DFT results

[PET-OMat-S (machine-learned potential)] monoclinic Mn2Fe in C2/c, No. 15: unit cell volume = 126.9 Å³, number of atoms in the cell = 12, volume per atom = 10.58 Å³